Simulation summary

- RbBiNiCl6 (P312): r²SCAN+U+rVV10 sizes of spin moments (with spin-orbit coupling, Ni) 1.69 μB, net spin moment (with spin-orbit coupling) 2.00 μB per formula unit
- Ti5Al2C3 (R-3m), (0001) surface, ending in Ti over C: r²SCAN work function 4.73 eV
- ZnV3O8 (P21/m): r²SCAN+U electrons per atom (filled shells, Zn 3d) 9.9, band centre from the valence band top (filled shells, Zn 3d) -6.00 eV, electrons per atom (filled shells, V 3d) 2.9, band centre from the valence band top (filled shells, V 3d) -4.75 eV, electrons per atom (filled shells, O 2p) 4.8, band centre from the valence band top (filled shells, O 2p) -4.21 eV
- AgZn2InS4 (I-42m), Mg on In's site, in the growth that favours it most: r²SCAN with HSE06 band edges (remark: further charges may be stable) formation energy with Fermi level at valence band top (charge -1) 1.38 eV